Within SevenNet-l3i5 (machine-learned potential), F₆GaSc (R-3) is found to have a cell volume (hexagonal axes, 24 atoms) of 346.7 Å³.

Within MS-B86bl, strontium plumbate (R-3c) is found to have a conventional cell volume (hexagonal axes) of 463.7 Å³ and a number of atoms in the cell of 30.

Within Stillinger-Weber (force field), CdS₄TeZn₄ (Cm) is found to have a unit-cell volume of 452.6 Å³ and a number of atoms in the cell of 20.

Within DFT-LDA, Ti2Ru3PtAl2 (P4/mmm) is found to have a unit-cell volume (Z = 1) of 109.0 Å³.

Within DFT-LDA, Ag₂Cl₆PbSn (R3) is found to have a cell volume V (hexagonal axes) of 751.4 Å³ and a number of formula units Z of 3.

Within DFT-LDA, AsP (R3m) (remark: doubtful: it relaxed to a cell whose proportions differ from the given one's by over 8%) is found to have a unit-cell volume (hexagonal axes) of 107.4 Å³, a number of formula units Z of 3 and a volume per atom of 17.89 Å³.

Al₂In₃SbSe₆ (C2/m) was studied in HSE12s, where its unit cell volume (24 atoms) equals 599.1 Å³.

Within BEEF-vdW, CoGeLa₂ (R3m) is found to have a cell volume V (hexagonal axes, 12 atoms) of 346.1 Å³.

Within PET-MAD-S 1.6 (machine-learned potential), AlCu₂Se₂Te (Cmc2₁) is found to have a volume of the unit cell (Z = 4) of 552.4 Å³.

GeSiW (I4mm) was studied in DFT (PBE), where its unit-cell volume equals 87.34 Å³ and its number of formula units Z equals 2.

Within r2SCAN+rVV10, BaInNbO₆Sr (F-43m) is found to have a volume of the unit cell of 555.2 Å³, a number of atoms in the cell of 40 and a volume per atom of 13.88 Å³.

Br₅I₃V₄ (Cm) was studied in BEEF-vdW (remark: not the ground state), where its cell volume equals 747.5 Å³, its number of formula units Z equals 2 and its volume per atom equals 31.15 Å³.

Al₂Ti₃Zn₂ (I4/mmm) was studied in r2SCAN meta-GGA, where its conventional cell volume (14 atoms) equals 218.3 Å³ and its volume per atom equals 15.59 Å³.

Within r2SCAN meta-GGA, Fe₇Ge₆Zr₄ (Im-3m) is found to have a volume of the conventional unit cell of 521.7 Å³ and a number of atoms in the cell of 34.

Within HSE06 hybrid DFT, LaAgO2 (R-3m) is found to have a cell volume V (hexagonal axes) of 233.2 Å³ and a number of formula units Z of 3.

Within r2SCAN meta-GGA, Na2Fe3O4N (P21) is found to have a conventional cell volume of 261.0 Å³ and a number of formula units Z of 2.

GaRu₃ (P6₃/mmc) was studied in SevenNet-l3i5 (machine-learned potential), where its conventional cell volume (Z = 2) equals 112.8 Å³.

AuSi (Cmcm) was studied in DFT (PBEsol), where its volume of the unit cell equals 347.8 Å³ and its number of atoms in the cell equals 16.

Within r2SCAN meta-GGA, MnNiGa (P63/mmc) is found to have a unit cell volume (Z = 2) of 77.80 Å³.

Within SevenNet-l3i5 (machine-learned potential), HfSnSi2O8 (P2) is found to have a unit cell volume (12 atoms) of 135.1 Å³.

FeB-type titanium monosilicide (Pnma) was studied in r2SCAN meta-GGA, where its unit cell volume (8 atoms) equals 118.1 Å³.

HgTe (Pmma) was studied in r2SCAN meta-GGA, where its unit-cell volume equals 1008 Å³, its number of formula units Z equals 14 and its volume per atom equals 36.01 Å³.

FeB-type manganese monoboride was studied in SevenNet-0 (machine-learned potential), where its cell volume V equals 66.67 Å³, its number of formula units Z equals 4 and its volume per atom equals 8.334 Å³.

Within HISS, RuV₇ (Im-3m) is found to have a unit cell volume (16 atoms) of 205.1 Å³.

BInN₂ (Pmm2) was studied in r2SCAN+rVV10, where its unit-cell volume (Z = 2) equals 98.47 Å³.

CeCl₅S₂ (P1) was studied in r2SCAN+rVV10, where its conventional cell volume (8 atoms) equals 223.8 Å³ and its volume per atom equals 27.97 Å³.

Within PET-OMAD-S+D3(BJ) (machine-learned potential), C₄H₆O₂ (P2₁/c) is found to have a unit cell volume of 424.6 Å³ and a number of formula units Z of 4.

B₈Rh₁₈Zn₁₁ (P4/mbm) was studied in r2SCAN meta-GGA, where its volume of the conventional unit cell (74 atoms) equals 894.7 Å³ and its volume per atom equals 12.09 Å³.

Within HSE06 hybrid DFT, AuCaY₂Zn₂ (I4mm) is found to have a conventional cell volume (Z = 4) of 570.3 Å³.

As₂C₂Ca (P-1) was studied in r2SCAN meta-GGA, where its unit cell volume equals 1141 Å³ and its number of formula units Z equals 12.

Within SevenNet-0 (machine-learned potential), AlInMg₅ (P4/mmm) is found to have a unit-cell volume of 166.6 Å³ and a number of atoms in the cell of 7.

Within DFT (PBEsol), Ba2ZrSnO6 (P4/mmm) is found to have a unit-cell volume of 144.1 Å³ and a number of atoms in the cell of 10.